compound & space group & case & functional & remark & result \\
\hline
Al$_{5}$ScN$_{6}$ & No. 156 & - & DFT-PBEsol & - & Debye characteristic temperature from elastic data 768.1 K \\
P63/mmc Zr3Al3C5(0001) on Cmc21 SrBi2Ta2O9(100) & - & - & r2SCAN+rVV10 & this method failed a lab check: work of separation & separation work 3.18 J/m² \\
SrMnSnS4 & Fdd2 & - & hybrid DFT (HSE06) & - & calculated electronic band gap 3.03 eV \\
Ga2AlPSb2 & Imm2 & - & DFT (r2SCAN) & without LO-TO splitting & top zone-centre optical mode 381 cm⁻¹ \\
Fm-3m YSe(100) on P-4m2 AlGaAs2(001) [zincblende (100)] & - & - & r2SCAN+rVV10 with HSE06 band edges & this method failed a lab check: a barrier's change between two metals on one substrate & electron Schottky barrier 0.25 eV; hole Schottky barrier 1.50 eV \\
CdGa2Br2Cl6 & P-3 & - & r2SCAN+rVV10 & - & mean Cd Bader volume 16.1 Å3; mean Ga Bader volume 11.7 Å3; mean Br Bader volume 38.4 Å3; mean Cl Bader volume 30.1 Å3 \\
In$_{4}$BeZnS$_{8}$ & No. 216 & - & hybrid DFT (HSE06) & - & calculated electronic band gap 2.45 eV \\
L12 Pt3In & Pm-3m & (111) surface, 9.2 Å film & PET-MAD-S 1.6 (machine-learned potential) & - & specific surface energy 1.40 J/m² \\
Ga$_{2}$CuTi$_{10}$Sb$_{5}$ & No. 8 & (110) surface & r2SCAN+rVV10 & - & specific surface energy 1.75 J/m² \\
cubic CaS(100) deposited on hexagonal SrIn$_{2}$P$_{2}$(10$\bar{1}$2) & - & - & r2SCAN+rVV10 & - & separation work 0.788 J/m²; shortest nearest-neighbor distance across the interface 2.17 Å; interface dipole Δ -1.74 eV \\
V$_{2}$GdK$_{2}$RbO$_{8}$ & No. 164 & - & DFT (r2SCAN) & - & V-site V$_{zz}$ -2.69 ×10²¹ V/m²; η$_{Q}$(V) 0.00; magnitude of C$_{Q}$(V) 3.39 MHz; highest NQR transition frequency for V 0.726 MHz \\
N$_{2}$H$_{8}$MoF$_{6}$ & No. 164 & - & r2SCAN+U+rVV10 & - & μ_0M_s 0.16 T \\